In3GaBN5 in R3m, No. 160 by DFT (PBE) -> unit cell volume (hexagonal axes, Z = 3) 396.8 Å³
Na6ZnO4 in P63mc by DFT (r2SCAN) -> volume of the unit cell (Z = 2) 284.9 Å³, volume per atom 12.95 Å³
wurtzite zinc telluride by PET-OMat-S (machine-learned potential) -> volume of the unit cell (4 atoms) 118.3 Å³
vanadium aluminium carbide in R-3m, No. 166 by DFT (r2SCAN) -> cell volume V (hexagonal axes, Z = 3) 144.9 Å³